formula, space group, functional, result
rhombohedral barium hexafluorohafnate (BaHfF6), "R-3m, No. 166", r²SCAN+D3(BJ)-ATM, "unit cell volume (hexagonal axes, Z = 3) 367.0 Å³"
monoclinic Bi(IO3)(SeO4), "P21/c, No. 14", r²SCAN+rVV10, cell volume V 539.6 Å³; number of formula units Z 4; volume per atom 13.49 Å³
triclinic C17H15NO4, "P1, No. 1", r²SCAN+D4, unit cell volume 345.9 Å³; number of formula units Z 1
Al3PSb2, Cm, PET-OMAD-S (machine-learned potential), unit-cell volume (24 atoms) 619.6 Å³
SrAl2Te4, I422, r²SCAN, volume of the conventional unit cell (14 atoms) 474.0 Å³
B8 aluminum arsenide, -, GGA-PBEsol, volume of the unit cell (4 atoms) 72.30 Å³; volume per atom 18.08 Å³
Li2BeSi4C8, Imm2, r²SCAN, volume of the conventional unit cell (30 atoms) 447.3 Å³
monoclinic Be3CdTe4, "Cm, No. 8", GGA-PBEsol, unit-cell volume 399.1 Å³; number of atoms in the cell 16
CoNi12Au3, P4/mmm, PET-OMat-S (machine-learned potential), unit cell volume (16 atoms) 194.0 Å³
rock-salt thallium iodide, -, GGA-PBEsol, cell volume (Z = 4) 325.2 Å³
α-cristobalite-like carbon dioxide, "P41212, No. 92", DFT-LDA, unit cell volume (Z = 4) 87.86 Å³
monoclinic Co2NbMoS6, "C2/m, No. 12", r²SCAN+rVV10, volume of the unit cell (40 atoms) 652.0 Å³; volume per atom 16.30 Å³
platinum (Pt), -, GGA-PBE, unit cell volume (4 atoms) 62.47 Å³
hexagonal ThRh6As4, "P-6m2, No. 187", GGA-PBEsol, unit cell volume (Z = 1) 171.3 Å³
monoclinic InSbF6, "C2/m, No. 12", r²SCAN, unit cell volume 283.6 Å³; number of atoms in the cell 16
hexagonal Nb4ReN3H2, "P-6m2, No. 187", r²SCAN, unit cell volume (Z = 1) 101.0 Å³; volume per atom 10.10 Å³